Calculated properties

1. RuCu₇ [P4/mmm, No. 123]: DFT (r2SCAN) phonon-limited basal-plane resistivity at room temperature 20.37 uOhm cm, phonon-limited electrical resistivity ρc at room temperature 23.40 uOhm cm, λe-ph 0.284, electronic mean free path at room temperature 6.425 nm
2. Mg₃AuCu₂ [P3̄m1, No. 164]: DFT (r2SCAN) phonon-limited basal-plane resistivity at room temperature 5.368 uOhm cm, phonon-limited electrical resistivity ρc at room temperature 5.372 uOhm cm, λe-ph 0.308, electronic mean free path at room temperature 18.63 nm
3. Ba₂Zn₂GeSn [P6̄m2, No. 187]: DFT (PBEsol) (remark: doubtful) phonon-limited basal-plane resistivity at room temperature 48.52 uOhm cm, phonon-limited electrical resistivity ρc at room temperature 186.3 uOhm cm, λe-ph 0.226, electronic mean free path at room temperature 8.337 nm
4. LuCd₂ [P6/mmm, No. 191]: DFT (PBEsol) phonon-limited basal-plane resistivity at room temperature 18.32 uOhm cm, phonon-limited electrical resistivity ρc at room temperature 14.26 uOhm cm, λe-ph 0.446, electronic mean free path at room temperature 6.981 nm
5. YNiZn₄ [P6̄m2, No. 187]: DFT (r2SCAN) phonon-limited basal-plane resistivity at room temperature 31.93 uOhm cm, phonon-limited electrical resistivity ρc at room temperature 20.10 uOhm cm, λe-ph 0.544, electronic mean free path at room temperature 5.309 nm
6. Cu2GaZn3 [P-4m2], on the lattice of Cu2GaAl3: DFT (PBEsol) phonon-limited basal-plane resistivity at room temperature 6.438 uOhm cm, phonon-limited electrical resistivity ρc at room temperature 6.995 uOhm cm, λe-ph 0.489, electronic mean free path at room temperature 11.89 nm
7. Ta₂TiC₃ [P4/nmm, No. 129]: DFT (PBEsol) phonon-limited basal-plane resistivity at room temperature 17.89 uOhm cm, phonon-limited electrical resistivity ρc at room temperature 16.15 uOhm cm, λe-ph 0.625, electronic mean free path at room temperature 5.461 nm
8. CuRh3 [P4/mmm]: DFT (r2SCAN) phonon-limited basal-plane resistivity at room temperature 6.057 uOhm cm, phonon-limited electrical resistivity ρc at room temperature 7.573 uOhm cm, λe-ph 0.226, electronic mean free path at room temperature 10.52 nm
9. ZrHf2B6 [P6/mmm]: DFT (r2SCAN) phonon-limited basal-plane resistivity at room temperature 4.837 uOhm cm, phonon-limited electrical resistivity ρc at room temperature 5.823 uOhm cm, λe-ph 0.132, electronic mean free path at room temperature 45.45 nm
10. Ba₂CuO₄ [I4/mmm, No. 139]: DFT (PBEsol) phonon-limited basal-plane resistivity at room temperature 61.31 uOhm cm, λe-ph 0.387, electronic mean free path at room temperature 3.032 nm
11. TiTa2V3N6 [P3m1]: DFT (r2SCAN) phonon-limited basal-plane resistivity at room temperature 33.32 uOhm cm, phonon-limited electrical resistivity ρc at room temperature 276.7 uOhm cm, λe-ph 0.382, electronic mean free path at room temperature 12.61 nm
12. SrCa2Zn2Ga2 [R-3m]: DFT (r2SCAN) phonon-limited basal-plane resistivity at room temperature 38.15 uOhm cm, phonon-limited electrical resistivity ρc at room temperature 64.79 uOhm cm, λe-ph 0.338, electronic mean free path at room temperature 7.699 nm
13. TaGe₂ [P4/nmm, No. 129]: DFT (PBEsol) phonon-limited basal-plane resistivity at room temperature 18.90 uOhm cm, phonon-limited electrical resistivity ρc at room temperature 63.96 uOhm cm, λe-ph 0.372, electronic mean free path at room temperature 6.931 nm [expt.: TaGe2 (CrSi2 type, P6222): resistivity = 35 μΩ cm (298 K); TaGe2 (P6222): resistivity = 70.5 μΩ cm (298 K)]
14. W₂Ag₂CuAl₃ [P4mm, No. 99]: DFT (r2SCAN) phonon-limited basal-plane resistivity at room temperature 52.87 uOhm cm, phonon-limited electrical resistivity ρc at room temperature 56.27 uOhm cm, λe-ph 0.314, electronic mean free path at room temperature 5.340 nm
15. Sc₃Ru₂Ir [P4/mmm, No. 123], using the Sc₃Ru₂Ni cell parameters: DFT (PBEsol) phonon-limited basal-plane resistivity at room temperature 5.673 uOhm cm, phonon-limited electrical resistivity ρc at room temperature 5.363 uOhm cm, λe-ph 0.240, electronic mean free path at room temperature 17.30 nm
16. Mg₄ScAg [P4/mmm, No. 123]: DFT (PBEsol) (remark: doubtful) phonon-limited basal-plane resistivity at room temperature 13.54 uOhm cm, phonon-limited electrical resistivity ρc at room temperature 24.88 uOhm cm, λe-ph 0.291, electronic mean free path at room temperature 8.342 nm